PBEsol predicts that the chromium rhodium nitride Cr₃RhN (Pm3̄m, cubic) has a magnetic moment of 0.07 μB/atom.
r²SCAN+rVV10 gives the rubidium sodium calcium iodide RbNaCa₂I₆ (R3, rhombohedral) a nearest neighbours (Ca–I) of 3.09 Å, a nearest neighbours (Na–I) of 3.26 Å and a nearest neighbours (Rb–I) of 3.50 Å.